formula, symmetry, theory, result
Ca3MgO, Pm-3m, r²SCAN, Ca-3d N(EF) per eV per Ca atom 0.55; O-2p N(EF) per eV per O atom 0.018
Ba2Ni4CuSi4, C2/m, r²SCAN, Ba-5d N(EF) per eV per Ba atom 0.58; Ni-3d N(EF) per eV per Ni atom 0.64; Cu-3d N(EF) per eV per Cu atom 0.12; Si-3p N(EF) per eV per Si atom 0.52
Ta2VCr3, "R-3m, no. 166", r²SCAN, Ta-5d N(EF) per eV per Ta atom 0.32; V-3d N(EF) per eV per V atom 0.57; Cr-3d N(EF) per eV per Cr atom 0.61
YbZn13, "Fm-3c, no. 226", r²SCAN, Yb-5d N(EF) per eV per Yb atom 0.45; Yb-4f N(EF) per eV per Yb atom 0.29; Zn-3d N(EF) per eV per Zn atom 0.005
IrAuSn2, "P-3m1, no. 164", r²SCAN, Ir-5d N(EF) per eV per Ir atom 0.42; Au-5d N(EF) per eV per Au atom 0.10; Sn-5s N(EF) per eV per Sn atom 0.058; Sn-5p N(EF) per eV per Sn atom 0.39
MgHfZrCu, "P4mm, no. 99", r²SCAN, Hf-5d N(EF) per eV per Hf atom 0.34; Zr-4d N(EF) per eV per Zr atom 0.37; Cu-3d N(EF) per eV per Cu atom 0.050
Rh3IrZn, "C2/m, no. 12", r²SCAN, Rh-4d N(EF) per eV per Rh atom 1.20; Ir-5d N(EF) per eV per Ir atom 0.89; Zn-3d N(EF) per eV per Zn atom 0.024
Sr2C2I, "P-1, no. 2", r²SCAN+rVV10, Sr-4d N(EF) per eV per Sr atom 0.36; C-2p N(EF) per eV per C atom 0.20; I-5p N(EF) per eV per I atom 0.023
V2Pd2C, "R-3m, no. 166", r²SCAN, V-3d N(EF) per eV per V atom 1.65; Pd-4d N(EF) per eV per Pd atom 0.61; C-2p N(EF) per eV per C atom 0.055
La4RuAg3, "P4/mmm, no. 123", r²SCAN, La-5d N(EF) per eV per La atom 1.07; La-4f N(EF) per eV per La atom 0.11; Ru-4d N(EF) per eV per Ru atom 0.53; Ag-4d N(EF) per eV per Ag atom 0.078
Ca4GaN, "Cmcm, no. 63", r²SCAN+rVV10, Ca-3d N(EF) per eV per Ca atom 0.32; Ga-4s N(EF) per eV per Ga atom 0.011; Ga-4p N(EF) per eV per Ga atom 0.88; N-2p N(EF) per eV per N atom 0.033
CeW2Si2C, "P4/mmm, no. 123", r²SCAN, Ce-5d N(EF) per eV per Ce atom 0.26; Ce-4f N(EF) per eV per Ce atom 0.91; W-5d N(EF) per eV per W atom 0.44; Si-3p N(EF) per eV per Si atom 0.12; C-2p N(EF) per eV per C atom 0.11